Simulation summary

Formula	Space group	System	Method	Result
YAm5N6	C2/m	-	r2SCAN	states at the Fermi level per eV per atom of its element (Y 4d) 0.18; states at the Fermi level per eV per atom of its element (Am 6d) 0.18; states at the Fermi level per eV per atom of its element (Am 5f) 1.55; states at the Fermi level per eV per atom of its element (N 2p) 0.15
Nb2Ti3V4	No. 164	-1% equibiaxial strain in (0001)	MS-B86bl	density of states within about 0.2 eV of the Fermi level 1.298 states/eV per atom